Calculated properties

formula & symmetry & case & method & remark & result \\
\hline
monoclinic KCoIrCl$_6$ & C2 & - & r2SCAN+U+rVV10 & - & nearest neighbours (Ir–Cl) 2.35 Å; nearest neighbours (Co–Cl) 2.44 Å; nearest neighbours (K–Cl) 3.07 Å \\
ZnScCrO4 & Imma & - & r2SCAN+U & - & electron mass (along a) 0.94 m_e; electron mass (along b) 1.2 m_e; electron mass (along c) 2.0 m_e \\
tetragonal V$_{14}$FeRu & P4/mmm & - & r2SCAN meta-GGA & - & mean spins within spheres (Fe) 1.42 μB \\
CsZnAs & P63/mmc & - & r2SCAN+D3(BJ) & - & electron effective mass 0.36 electron masses \\
La2Zn & C2/m & - & r2SCAN meta-GGA & - & wavelength (dip in reflectance) 660 nm; reflectance (dip in reflectance) 69 % \\
hexagonal Sc$_3$CuAl$_3$Sn$_2$ & P-62m & - & r2SCAN meta-GGA & - & nearest neighbours (Cu–Al) 2.57 Å; nearest neighbours (Sc–Cu) 2.71 Å; nearest neighbours (Al–Sn) 2.81 Å \\
triclinic NaNdP$_2$S$_6$ & P-1 & - & r2SCAN meta-GGA & 4f levels left out & energy above hull 0.0 meV/atom; density 2.96 g/cm³ \\
rhombohedral Bi$_6$WO$_{12}$ & R-3 & Sn-on-Bi substitution & r2SCAN+rVV10 with HSE06 band edges & - & transition level above valence band (+1/-1) 2.14 eV; transition level below conduction band (+1/-1) 1.19 eV \\
orthorhombic zinc silicon nitride(010) surface & Pna2$_1$ & outermost layer N, subsurface ZnSi & r2SCAN meta-GGA & - & surface energy 2.24 J/m² \\
orthorhombic CaLaSn$_2$ & Amm2 & - & r2SCAN meta-GGA & - & absorption of a small sphere in water (400 to 700 nm) 12 μm²/μm³; absorption of a small sphere in water (700 to 1350 nm) 6.9 μm²/μm³ \\
LaYAsSe & R3m & - & r2SCAN+rVV10 & - & reflectance (450 nm) 28 %; reflectance (550 nm) 24 %; reflectance (633 nm) 14 %; reflectance (650 nm) 13 % \\
monoclinic Pb$_2$InNpCl$_8$ & P2/m & - & HSE06 hybrid DFT & - & theoretical band gap 2.99 eV \\